DFT results

Ga2 Mo1 O10 Se2 (Pnma) by HSE06 => computed least direct gap 4.96 eV, computed band gap with spin-orbit coupling 4.95 eV
Cs2 F8 Pb3 (C2/m) by r²SCAN => computed band gap 3.7 eV
Hf1 Pd4 Sb4 Ti2(101) surface (I-42m), top layer a half-occupied layer of Sb, then Pd by r²SCAN => surface energy 1.3 J/m2
filled skutterudite CeRu4P12 by r²SCAN => nearest neighbours (P–P) 2.31 Å, nearest neighbours (Ru–P) 2.35 Å, nearest neighbours (Ce–P) 3.10 Å
Co1 Na2 O8 Se2 (P-1) by HSE06 => sizes of the largest moments within atomic spheres (Co) 2.61 μB
Ag2 Al1 Ti1(110) surface (P4/mmm), slab thickness = 6.3 Å by PBEsol => net magnetic moment 0.1 μB/atom
SrMg2Ir4Si4 (I-42m) by r²SCAN => states at Fermi level with spin-orbit coupling 0.41 per eV per atom
As1 Au2 Cu1 S4 (I-42m), at the lattice parameters of CuAu2AsSe4 by r²SCAN => lowest optical phonon at the zone centre (negative if imaginary) -83.54 cm⁻¹
Se4 Tc1 V1 (Cm) by r2SCAN+rVV10 => resistivity times mean free path along worst axis 211 ×10⁻¹⁶ Ω m²
Y4PtAuSe2 (P2/m) by r2SCAN+rVV10 => energy above hull 76 meV/atom, cohesive energy 5.63 eV/atom, density 7.68 g/cm³, formation energy with spin-orbit coupling -1.548 eV/atom
stannite copper magnesium tin sulfide, hole transport by HSE06 + spin-orbit coupling => Seebeck coefficient at 600 K (doping 1e+18 per cm³) 702 μV/K, Seebeck coefficient at 600 K (doping 1e+19 per cm³) 504 μV/K, Seebeck coefficient at 600 K (doping 1e+20 per cm³) 309 μV/K, Seebeck coefficient at 600 K (doping 1e+21 per cm³) 135 μV/K
Ag1 Ni4 Se8 (F-43m) by r²SCAN => net magnetic moment 0.0 μB/atom